First-principles data

1. Ag3SbS4 [Pmn21, #31], Cl in an interstitial position (Cl_i): the study of a defect in HSE06 (with r2SCAN's lattice and size correction) donor ionisation energy EC − ED calculated with HSE06 0.88 eV, HSE06 acceptor ionisation energy of the defect, measured from the top of the valence band 0.95 eV, deepest defect transition level measured from the nearer of the VBM and CBM (HSE06) 0.48 eV